[the RPA on the volume (on r2SCAN's orbitals)] Li3CuV4O12 (C2): V_RPA = 11.75 A^3/atom
[the RPA on the volume (on r2SCAN's orbitals)] Mn3FeB16 (P2/m): V_RPA = 7.27 A^3/atom